First-principles data

We ran GGA-PBEsol on LuReN3 (Pnma) (compare: mixture) and found that its band gap calculated with the PBEsol functional is 0.00 eV.